{"compound": "TiBeB", "space_group": "P-6m2", "method": "r2SCAN meta-GGA", "conventional cell volume (Z = 1) [Å³]": 29.13}
{"compound": "AlB3Sb3As", "space_group": "Pm", "method": "r2SCAN meta-GGA", "unit cell volume (8 atoms) [Å³]": 155.8, "volume per atom [Å³]": 19.47}
{"compound": "PtCuAl", "space_group": "P3m1", "method": "DFT-LDA", "unit-cell volume (Z = 1) [Å³]": 40.67}
{"compound": "NiCuAl2", "space_group": "Imm2", "method": "EAM (force field)", "remark": "doubtful: it relaxed to a cell whose proportions differ from the given one's by over 8%", "unit cell volume (Z = 2) [Å³]": 112.4}